With DFT (PBEsol), we obtain for Cd3HgS3Se [P4/mmm] a unit cell volume of 165.0 Å³ and a number of formula units Z of 1.